compound, space group, functional, result
ordered In0.25Al0.75P0.75As0.25, P3m1, DD-RSH-CAM, calculated bandgap 2.23 eV
RbTaCl6, R-3m, r2SCAN+rVV10, magnitude of C_Q(Ta) 52.8 MHz; highest ν_NQR(Ta) 11.3 MHz; principal component of the electric field gradient at the chlorine site 8.46 ×10²¹ V/m²; (V_xx − V_yy)/V_zz at the Cl site 0.25; magnitude of C_Q(Cl) 16.7 MHz; highest ν_NQR(Cl) 8.44 MHz
MgAl2TeO6, C2/c, r²SCAN, u_rms(Mg) along a at 298 K 0.088 Å; r.m.s. amplitude of vibration of magnesium parallel to the b axis at 298 K 0.076 Å; r.m.s. amplitude of thermal vibration of Mg along the c-axis at T = 298 K 0.073 Å; u_rms(Al) along a at 298 K 0.067 Å; r.m.s. amplitude of vibration of aluminum parallel to the b axis at 298 K 0.072 Å; r.m.s. amplitude of thermal vibration of Al along the c-axis at T = 298 K 0.063 Å
W4Mo5, I4/mmm, r²SCAN, shear modulus 142 GPa; E-modulus 368 GPa; negative ratio of transverse to axial strain 0.29; crystal density 14.2 g/cm3; hydrostatic bulk modulus 295 GPa; universal anisotropy index A^U 0.11
Zr4RhCu, Cmmm, PBEsol, density of states N(E) averaged over approximately E_F ± 0.2 eV 0.554 states/eV per atom
ScCoB2, Amm2, MACE-MPA-0 (machine-learned potential), formation energy per atom -0.33 eV/atom
CaNi4Zn8, I4/mmm, r²SCAN, magnitude of C_Q(Ni) 12.8 MHz; highest ν_NQR(Ni) 6.40 MHz
FeAs2O6, C2/m, HSE06, calculated smallest direct gap 2.48 eV